First-principles data

| Formula | System | Theory | Remark | Site-to-site standard deviation of the ε(0/-1) transition level relative to the valence band maximum [eV] |
|---|---|---|---|---|
| glassy AlN | P incorporated on the Al site | HSE06 | this method failed its lab check in oxides; a learned potential made the glass; the carrier often lies away from the defect | 0.49 |